Computed values

[DFT (r2SCAN)] FeCu4S4 (space group I-42m): net magnetic moment = 4.00 μB/formula unit